Calculated properties

crystal & space group & functional & lowest zone-center optical phonon frequency (negative if imaginary) [cm⁻¹] & αV/3 (300 K) [ppm/°C] & linear thermal expansion coefficient perpendicular to the c axis at 300 K [ppm/°C] & linear thermal expansion coefficient parallel to the c axis at 300 K [ppm/°C] & mode-averaged Grüneisen parameter at T = 300 K & constant-pressure heat capacity (Cp) at 300 K [J/(mol K)] \\
\hline
In₂ScN₃ & P3̄m1, trigonal & PET-OMAD-S (machine-learned potential) & 109.3 & 10.70 & 11.12 & 9.869 & 2.005 & 126.30 \\